Simulation summary

| Formula | Space group | Method | Result |
|---|---|---|---|
| ordered Ge0.5Si2.5N4 | R-3m | PET-MAD-S 1.6 (machine-learned potential) | unit cell volume (hexagonal axes, 42 atoms) 357.1 Å³; volume per atom 8.504 Å³ |
| ScInS2 | P6_3/mmc | PET-OMat-S (machine-learned potential) | unit cell volume 182.4 Å³; number of atoms in the cell 8; volume per atom 22.80 Å³ |
| Ca8Pd7Ag | Pm-3m | DFT-PBEsol | unit cell volume (16 atoms) 339.4 Å³ |
| AgGe2As3 | Cc | DFT-r2SCAN | unit cell volume 573.6 Å³; number of formula units Z 4 |
| Cu2MnSiS4 | I-42m | DFT-PBEsol | unit cell volume 284.3 Å³; number of formula units Z 2; volume per atom 17.77 Å³ |
| CuN4H12I4 | C2/m | r2SCAN+rVV10 | unit cell volume 627.1 Å³; number of formula units Z 2 |
| ScGe2SbS5 | P3m1 | rVV10 | unit cell volume (Z = 1) 199.9 Å³; volume per atom 22.21 Å³ |
| Li3La(CN2)3 | R3c | DFT-r2SCAN | unit cell volume (hexagonal axes, 78 atoms) 1047 Å³; volume per atom 13.42 Å³ |
| tricopper phosphide (Cu3P) | Pm-3m | DFT-HSE06 | unit cell volume 85.51 Å³; number of atoms in the cell 4 |
| Ag2CdSiTe4 | I-42m | r2SCAN+rVV10 | unit cell volume (16 atoms) 495.9 Å³ |
| manganese monoselenide (MnSe) | P4/nmm | DFT (LDA) | unit cell volume (Z = 2) 69.04 Å³ |
| MoO3-II | P21/m | r2SCAN+rVV10 | unit cell volume (8 atoms) 98.80 Å³ |